molybdenum trifluoride (space group R32), temperature: 300 | Boltzmann equation in r2SCAN+U | r2SCAN+U average phonon linewidth-to-frequency ratio at 300 K: 2.0 % | off-diagonal share of the phonon thermal conductivity at 300 K in an r2SCAN+U BTE calculation: 3.88 %